Computed values

Q: What does r2SCAN with HSE06 band edges give for H in an interstitial position (H(i)) in YBO2Se [Cmc21, No. 36] (growth conditions giving the lowest defect formation energy)?
A: The formation energy in the +1 charge state with the Fermi level at the valence band maximum is 0.32 eV and the formation energy in the -1 charge state with the Fermi level at the valence band maximum is 2.75 eV.

Q: What does SevenNet-0 (machine-learned potential) give for TiCu2Al [P63/mmc]?
A: The formation energy from the elements is -0.3 eV per atom.

Task: estimate the r2SCAN+rVV10 result for C5H4ClIN4O [P21/c].
Answer: magnitude of e²qQ/h at the I site 1896 MHz, highest I NQR frequency 566 MHz, Vzz(Cl) 35.0 ×10²¹ V/m², EFG asymmetry parameter η at the Cl site 0.21, magnitude of e²qQ/h at the Cl site 69.1 MHz and highest Cl NQR frequency 34.8 MHz

Q: What does r2SCAN+rVV10 give for MgCdSeS [P3m1, No. 156]?
A: The E_above_hull is 79 meV/atom, the cohesion energy is 3.37 eV per atom and the ρ_calc is 4.04 g/cm³.

Q: What does r2SCAN meta-GGA give for HfNiCuAl [P-3m1, No. 164]?
A: The Drude plasma frequency is 3.72 eV, the root-mean-square Fermi velocity is 4.19 ×10⁵ m/s, the resistivity–mean free path product (ρλ) is 16.0 ×10⁻¹⁶ Ω m², the minimum plasma energy ħω_p is 2.59 eV, the largest principal plasma frequency is 4.17 eV and the ρλ along the most favorable axis is 13.1 ×10⁻¹⁶ Ω m².

Q: What does r2SCAN+rVV10 give for CrSnS3 [P21/m, No. 11]?
A: The maximum sphere-projected spin moment is 2.80 μ_B.

Q: What does r2SCAN meta-GGA give for TiPtAl [P-62c, No. 190]?
A: The partial DOS of Ti 3d states at EF per eV and Ti atom is 0.83, the partial DOS of Pt 5d states at EF per eV and Pt atom is 0.14 and the partial DOS of Al 3p states at EF per eV and Al atom is 0.17.

Task: estimate the r2SCAN+rVV10 result for Tl3Ce3GeS8 [R-3m, No. 166].
Answer: theoretical band gap of the insulating spin channel 0.97 eV

Q: What does PET-MAD-S 1.6+D3(BJ) (machine-learned potential) give for In6N5P [P31m, No. 157]?
A: The Voigt–Reuss–Hill shear modulus is 48.32 GPa, the modulus of elasticity (Hill average) is 128.3 GPa, the elastic stiffness constant C11 is 195.3 GPa, the elastic stiffness constant C12 is 94.79 GPa, the elastic stiffness constant C13 is 83.54 GPa and the elastic stiffness constant C33 is 205.9 GPa.

Task: estimate the r2SCAN meta-GGA result for Ba2ZrTiO6 [Fm-3m, No. 225] (uniaxial [111] strain of +1.5%).
Answer: volume per atom 14 Å3/atom

Task: estimate the r2SCAN meta-GGA result for Ta2RhIrSn2 [Pm, No. 6].
Answer: B0 189 GPa

Task: estimate the r2SCAN+U result for BaCo2GeO6 [I4/mmm, No. 139].
Answer: maximum atomic magnetic moment μ_max 1.75 μ_B, spontaneous magnetization 0.00 T and ferromagnetic stabilization energy relative to the lowest competing magnetic order -1 meV per magnetic atom